Calculated properties

[r2SCAN+rVV10] BaMg2In2 [I4/mmm]: elongation of the equilibrium morphology = 1, ECS flatness = 1.06, area fraction of the dominant facet family in the Wulff shape = 44 %, weighted surface energy γ̄ (Wulff shape) = 0.82 J m-2, formation energy E_f of 5 nm NPs = -0.228 eV/atom, sphericity (Wulff construction) = 0.96
[r²SCAN] Ti5N6 [C2/m, no. 12]: elongation of the equilibrium morphology = 1.01, ECS flatness = 1.01, area fraction of the dominant facet family in the Wulff shape = 65 %, weighted surface energy γ̄ (Wulff shape) = 1.32 J m-2, formation energy E_f of 5 nm NPs = -1.670 eV/atom, sphericity (Wulff construction) = 0.82
[r2SCAN+rVV10] AgTa35Te5Se5 [P2, no. 3]: elongation of the equilibrium morphology = 1, ECS flatness = 5.4, area fraction of the dominant facet family in the Wulff shape = 74 %, weighted surface energy γ̄ (Wulff shape) = 0.72 J m-2, formation energy E_f of 5 nm NPs = -0.046 eV/atom, sphericity (Wulff construction) = 0.58
[r2SCAN+rVV10] Bi5Se5S2 [C2/m, no. 12]: elongation of the equilibrium morphology = 1.05, ECS flatness = 1.22, area fraction of the dominant facet family in the Wulff shape = 23 %, weighted surface energy γ̄ (Wulff shape) = 0.379 J m-2, formation energy E_f of 5 nm NPs = -0.285 eV/atom, sphericity (Wulff construction) = 0.93
[r²SCAN] Bi2Gd3O8 [Cm, no. 8]: elongation of the equilibrium morphology = 1.06, ECS flatness = 1.184, weighted surface energy γ̄ (Wulff shape) = 0.60 J m-2, formation energy E_f of 5 nm NPs = -2.520 eV/atom, sphericity (Wulff construction) = 0.91